Computed values

The (001) face of ordered PbS₀.₂₅Se₀.₇₅ (P2₁/m) (film 12.1 angstroms in thickness) was studied in HISS, where its surface ionization potential (IP) equals 4.92 eV.

The (11-20) surface of PKU-5 (Al4B6O15) (ending in O over B, from the bulk band edges) was studied in HSE06, where its surface ionization potential (IP) equals 8.89 eV.

Within HSE06, the (011) face of SrGa₂Se₄ (strontium selenogallate) (Cccm) (top layer 2 Se, then Ga, from the bulk band edges) is found to have a surface ionization potential (IP) of 6.54 eV.

Within r2SCAN+rVV10, the (0001) face of RbK₂Ag₃P₂ (R3̄m) is found to have a surface ionization potential (IP) of 2.29 eV.

The (001) face of alpha-cristobalite germanium oxide (P4₁2₁2) (top layer O, then Ge, from the bulk band edges) was studied in HSE06, where its surface ionization potential (IP) equals 11.10 eV.

Within r²SCAN, the (010) face of Ca₂GaGeAs (P2₁/m) (film 4.1 angstroms in thickness) is found to have a surface ionization potential (IP) of 2.93 eV.